Calculated properties

formula & space group & method & result \\
\hline
Bi2Li3Na3 & P3m1, #156 & PET-MAD-S 1.6 (machine-learned potential) & unit cell volume 208.1 Å³; number of formula units Z 1 \\
V4GaSnC2 & P-6m2 & DFT-r2SCAN & unit cell volume 100.4 Å³; number of atoms in the cell 8 \\
CmCl3 & P63/m, #176 & MS0 & unit cell volume (8 atoms) 200.8 Å³; volume per atom 25.10 Å³ \\
Br10Ce6Ru & P-1, #2 & r2SCAN+U & unit cell volume (Z = 1) 611.2 Å³; volume per atom 35.95 Å³ \\
SnPb5O8 & P2/m & SevenNet-0 (machine-learned potential) & unit cell volume 246.3 Å³; number of atoms in the cell 14 \\
antifluorite lithium selenide & - & optB88-vdW & conventional cell volume (Z = 4) 216.7 Å³ \\
Al3Cr4Ta & P4/mmm, #123 & rVV10 & unit cell volume 114.8 Å³; number of formula units Z 1 \\
AgPd3Pt & C2/m, #12 & DFT-r2SCAN & volume of the unit cell 309.6 Å³; number of atoms in the cell 20 \\